First-principles data

ZrTaPtZn (space group P4mm) / PBEsol / unit cell volume (4 atoms): 67.90 Å³ / volume per atom: 16.98 Å³
Bi2ZnZrO6 (space group P21/c) / r2SCAN+rVV10 / volume of the conventional unit cell: 259.2 Å³ / number of formula units Z: 2 / volume per atom: 12.96 Å³
ordered Si0.5Ge0.5 (space group R3m) / PBEsol / conventional cell volume (hexagonal axes, 24 atoms): 514.7 Å³ / volume per atom: 21.44 Å³
Ba5Sb2OTe (space group P4/mmm) / MACE-MPA-0 (machine-learned potential) / volume of the conventional unit cell: 354.5 Å³ / number of atoms in the cell: 9 / volume per atom: 39.39 Å³
Sr6Ag5Zn (space group Cmmm) / r2SCAN / cell volume V: 709.0 Å³ / number of atoms in the cell: 24
AlB4N5 (space group I-4) / GFN1-xTB (tight binding) / volume of the unit cell: 137.8 Å³ / number of atoms in the cell: 20 / volume per atom: 6.890 Å³
BaRu (space group P63/mmc) / PET-OMAD-S (machine-learned potential) / unit cell volume: 116.0 Å³ / number of formula units Z: 2 / volume per atom: 29.00 Å³
MoPd4Ag (space group Pmmm) / PET-OMAD-S (machine-learned potential) / cell volume: 89.21 Å³ / number of atoms in the cell: 6
sodium metasilicate (space group Cmc21) / HSE06 / cell volume V (24 atoms): 308.9 Å³
Na2SrSnSe4 (space group I-42m) / PBEsol / conventional cell volume (Z = 2): 453.2 Å³
SrYRu2Si2 (space group P4mm) / r2SCAN+SOC / unit-cell volume (6 atoms): 129.0 Å³
palladium monosilicide (space group P213) / PBE / cell volume V: 116.3 Å³ / number of atoms in the cell: 8 / volume per atom: 14.53 Å³
AgSnSbSe3 (space group P3m1) / r2SCAN+rVV10 / unit cell volume: 148.1 Å³ / number of atoms in the cell: 6
Pb3ZnS3Se (space group P3m1) / r2SCAN / conventional cell volume: 246.9 Å³ / number of atoms in the cell: 8
Na2TlCeBr6 (space group R3) / r2SCAN+U / cell volume (hexagonal axes): 1038 Å³ / number of atoms in the cell: 30
TaWS3Te (space group Cm) / r2SCAN+D3(BJ) / cell volume: 246.1 Å³ / number of formula units Z: 2
LaBN (space group C2/m) / r2SCAN / volume of the conventional unit cell: 178.8 Å³ / number of formula units Z: 4
Ba3La2Cr2Ti3O15 (space group Cmmm) / r2SCAN+U / cell volume V (Z = 2): 616.5 Å³
BaAuBiSe3 (space group P21/m) / PBEsol / cell volume: 334.5 Å³ / number of formula units Z: 2 / volume per atom: 27.87 Å³
SrAl2H2 (space group P-3m1) / HSEsol / unit cell volume: 80.77 Å³ / number of formula units Z: 1
LaY4ScO9 (space group Cm) / PBEsol / cell volume (30 atoms): 404.8 Å³
ordered Ta1.5Nb1.5C2 (space group P3m1) / PBEsol / volume of the unit cell (10 atoms): 130.4 Å³
2H-VTe2 (space group P63/mmc) / rVV10 / unit cell volume (Z = 2): 159.9 Å³ / volume per atom: 26.64 Å³
PbZnSSe (space group Cm) / MACE-MPA-0 (machine-learned potential) / cell volume V: 438.0 Å³ / number of formula units Z: 4
KHg4Sb3 (space group R-3m) / r2SCAN / unit cell volume (hexagonal axes, Z = 3): 786.0 Å³ / volume per atom: 32.75 Å³
Ba2CuZrN3 (space group P-1) / r2SCAN / unit cell volume: 284.2 Å³ / number of formula units Z: 2
MoCo2Ge (space group Fm-3m) / PET-OMat-S (machine-learned potential) / cell volume V: 203.5 Å³ / number of formula units Z: 4
IrPt2NiSi2 (space group R-3m) / LDA / unit cell volume (hexagonal axes): 260.2 Å³ / number of formula units Z: 3
CsKSe (space group P4/nmm) / r2SCAN / cell volume (6 atoms): 240.4 Å³ / volume per atom: 40.06 Å³
Mg2Er (space group Fd-3m) / rev-vdW-DF2+U (remark: doubtful) / unit cell volume: 602.7 Å³ / number of formula units Z: 8 / volume per atom: 25.11 Å³
Sc2Fe3Al (space group P63/mmc) / PET-OMat-S (machine-learned potential) / unit-cell volume: 177.8 Å³ / number of formula units Z: 2 / volume per atom: 14.82 Å³
Ba6MgZnSe8 (space group R32) / SG4 / unit-cell volume (hexagonal axes): 1516 Å³ / number of formula units Z: 3